Simulation summary

CaGa2O4 (calcium gallate) [Fd-3m]
functional: DFT (LDA)
cell volume (56 atoms): 640.2 Å³

apatite-type SVAP
functional: DFT-r2SCAN
cell volume: 644.3 Å³
number of formula units Z: 2
volume per atom: 15.34 Å³

MnGaIn [Amm2]
functional: MACE-MPA-0 (machine-learned potential)
cell volume: 229.1 Å³
number of atoms in the cell: 12

SrZnSO5 [C2/c]
functional: DFT-HSE06
cell volume (Z = 4): 353.1 Å³

NaLiTeS3 [P21/c]
functional: DFT-r2SCAN
cell volume: 550.1 Å³
number of formula units Z: 4
volume per atom: 22.92 Å³

filled Ti2Ni-type Zr4Cu2O
functional: DFT-r2SCAN
cell volume: 1848 Å³
number of atoms in the cell: 112

CoAl4 [I4/m]
functional: EAM (force field)
cell volume: 154.5 Å³
number of atoms in the cell: 10
volume per atom: 15.45 Å³

CsCuTiN2 [P-4m2]
functional: PET-MAD-S 1.6 (machine-learned potential)
cell volume (Z = 1): 89.25 Å³

InGa4P2Sb3 [Imm2]
functional: DFT-r2SCAN
cell volume: 523.1 Å³
number of atoms in the cell: 20
volume per atom: 26.15 Å³

W2SeTe3 [P3m1]
functional: PBE+D3(BJ)
cell volume (6 atoms): 138.6 Å³
volume per atom: 23.10 Å³

TaV5Pd4 [Cmmm]
functional: DFT-r2SCAN
cell volume: 288.5 Å³
number of formula units Z: 2

Ca5ZnO6 [P2/m]
functional: PET-OMat-S (machine-learned potential)
cell volume: 161.9 Å³
number of atoms in the cell: 12

AgZn5 [F-43m]
functional: PET-OMAD-S (machine-learned potential)
cell volume: 347.4 Å³
number of atoms in the cell: 24

Li2PdAl [F-43m]
functional: DFT-PBE
cell volume (16 atoms): 227.1 Å³

CoCu [R-3m]
functional: DFT-PBEsol
cell volume (hexagonal axes, Z = 3): 65.79 Å³
volume per atom: 10.97 Å³

ZrGeSb [P4/nmm]
functional: DFT-PBEsol
cell volume: 123.4 Å³
number of atoms in the cell: 6

Hf3ZrO8 [P-4m2]
functional: DFT-PBE
cell volume: 135.6 Å³
number of atoms in the cell: 12
volume per atom: 11.30 Å³

WO2 (tungsten dioxide) [C2/c]
functional: r2SCAN+U
cell volume (12 atoms): 157.4 Å³

Ba2CuTeO6 [Cmc2_1]
functional: r2SCAN+U
cell volume: 572.4 Å³
number of formula units Z: 4

LaWO5 [P-1]
functional: r2SCAN+rVV10
cell volume: 366.2 Å³
number of atoms in the cell: 28

PbHgF3 [R3c]
functional: DFT-r2SCAN
cell volume (hexagonal axes, Z = 6): 522.8 Å³

CuPt-ordered Ga2PAs [R3m]
functional: PW91
cell volume (hexagonal axes): 270.4 Å³
number of atoms in the cell: 12

zircon-type scandium orthophosphate [I4_1/amd]
functional: BLYP
cell volume (24 atoms): 265.0 Å³

CdSiN2 [I-42d]
functional: DFT-r2SCAN
cell volume (16 atoms): 188.2 Å³